- CdAl4SbAs3Se (Pm), +0.75% biaxial strain in the (100) plane: DFT-HSE06 longest Cd bond length in the first coordination shell 2.760 Å, lattice strain Δd/d_0 of the (100) planes -0.454 %
- MgCd5Te6 (C222): DFT-HSE06 longest Cd bond length in the first coordination shell 2.843 Å
- monoclinic Cd₃Hg₂Se₂Te₃ (Cm, monoclinic), (001)-plane biaxial strain: +0.8%: DFT-r2SCAN longest Cd bond length in the first coordination shell 2.832 Å, lattice strain Δd/d_0 of the (001) planes -0.660 %